According to r2SCAN, LiSi in I41/a has a unit cell volume (32 atoms) of 497.9 Å³.
At the r2SCAN+rVV10 level, Y2AsN in P4/mmm shows a unit cell volume (4 atoms) of 79.35 Å³ and a volume per atom of 19.84 Å³.
According to r2SCAN, LiMgIn4 in I4/mcm has a unit cell volume of 563.5 Å³ and a number of formula units Z of 4.
According to HSE06, ordered Cs0.5K0.5HBr2 in I422 has a unit cell volume of 527.8 Å³ and a number of atoms in the cell of 16.
According to PBEsol, ScYInGa in P4mm has a unit cell volume (4 atoms) of 87.05 Å³.
At the r2SCAN level, BeIn2S4 in I-42m shows a unit cell volume of 319.6 Å³ and a number of atoms in the cell of 14.
At the MS1 level, Rb2LiRhF6 in Fm-3m shows a unit cell volume of 573.4 Å³ and a number of formula units Z of 4.
At the rev-vdW-DF2 level, aragonite-type SrCO3 shows a unit cell volume of 258.2 Å³ and a number of atoms in the cell of 20.
According to PBE+D3(BJ), Zr2SSe3 in P-3m1 (remark: doubtful) has a unit cell volume of 284.6 Å³ and a number of formula units Z of 2.
At the OFR2 level, MgCd2ZnS4 in Pm shows a unit cell volume of 182.3 Å³, a number of formula units Z of 1 and a volume per atom of 22.79 Å³.
According to r2SCAN+U, Mg7VO8 in Pmmm has a unit cell volume (Z = 1) of 150.4 Å³.
According to SevenNet-0 (machine-learned potential), Ba2Pd4BiAs3 in I4mm has a unit cell volume of 499.9 Å³ and a number of atoms in the cell of 20.
At the PBE level, La6V23C in Fm-3m shows a unit cell volume of 2058 Å³ and a number of atoms in the cell of 120.
According to HSE06, TaW2N3 in P31m has a unit cell volume (12 atoms) of 144.3 Å³ and a volume per atom of 12.02 Å³.
According to PBEsol, Mg4Bi2N in I4/mmm has a unit cell volume (Z = 2) of 282.3 Å³.
At the r2SCAN level, Ti3Hf3C4 in P3m1 shows a unit cell volume of 138.8 Å³ and a number of formula units Z of 1.
According to MACE-MPA-0 (machine-learned potential), Co3InC in Pm-3m has a unit cell volume (Z = 1) of 56.17 Å³.
According to PBEsol, HfZrCN in P3m1 has a unit cell volume (Z = 1) of 48.29 Å³.
At the r2SCAN level, CaMg2Al2N4 in Cm shows a unit cell volume (Z = 2) of 215.1 Å³.
At the SevenNet-l3i5 (machine-learned potential) level, TaB in Fm-3m shows a unit cell volume (Z = 4) of 98.70 Å³.
At the r2SCAN+rVV10 level, Tl5Nb4Se8 in R3m shows a unit cell volume (hexagonal axes) of 2561 Å³ and a number of formula units Z of 6.
According to vdW-DF2, Nb8Au in I4/mmm has a unit cell volume of 346.6 Å³ and a number of formula units Z of 2.
According to r2SCAN, BeZn3Se4 in I-42m has a unit cell volume of 339.4 Å³ and a number of formula units Z of 2.
At the r2SCAN level, SrSiTaVO8 in P3 shows a unit cell volume of 168.9 Å³ and a number of formula units Z of 1.
According to r2SCAN+rVV10, CsPbHoCl6 in P312 has a unit cell volume (9 atoms) of 327.8 Å³.
At the LDA level, MgZnSe2 in P63mc shows a unit cell volume of 190.3 Å³, a number of formula units Z of 2 and a volume per atom of 23.79 Å³.
According to PET-OMat-S (machine-learned potential), ScCo3P2 in P6/mmm has a unit cell volume of 74.92 Å³ and a number of atoms in the cell of 6.
According to LDA, CrSI in Pmmn has a unit cell volume of 141.5 Å³ and a number of formula units Z of 2.
According to r2SCAN+rVV10, LaBi2O4I in P4mm has a unit cell volume (8 atoms) of 157.5 Å³ and a volume per atom of 19.69 Å³.
According to MACE-MPA-0 (machine-learned potential), RbAgSb2S4 in C2 has a unit cell volume of 528.6 Å³ and a number of atoms in the cell of 16.
According to MACE-MPA-0 (machine-learned potential), FePt5Zn4 in P4/mmm has a unit cell volume of 144.5 Å³ and a number of formula units Z of 1.
According to PBEsol, CaCd2P2 in P-3m1 has a unit cell volume (Z = 1) of 108.5 Å³.